Calculations on tetragonal Y3Si6N11 (P4bm) with PET-OMAD-S (machine-learned potential) yield a unit cell volume (40 atoms) of 474.1 Å³ and a volume per atom of 11.85 Å³. With r2SCAN+U, we obtain for orthorhombic AcCoCsF6 (Imma) a unit cell volume (36 atoms) of 661.7 Å³. With HISS, we obtain for tetragonal Ag3Pd4 (I4/mmm) a unit cell volume of 223.9 Å³ and a number of atoms in the cell of 14. Calculations on MnAs (F-43m) with r²SCAN yield a unit cell volume of 187.3 Å³ and a number of formula units Z of 4. With r²SCAN, we obtain for UNi2Si2 (P4/nmm) (remark: not the ground state; doubtful) a unit cell volume (Z = 2) of 148.1 Å³. Calculations on trigonal ThCs2F6 (P-31m) with HSE yield a unit cell volume of 235.9 Å³, a number of atoms in the cell of 9 and a volume per atom of 26.21 Å³. With PET-OMat-S (machine-learned potential), we obtain for epsilon-Co3N a unit cell volume (Z = 2) of 77.18 Å³. Calculations on tetragonal Au4HfMg3 (P4/mmm) with SCAN yield a unit cell volume (Z = 1) of 138.6 Å³.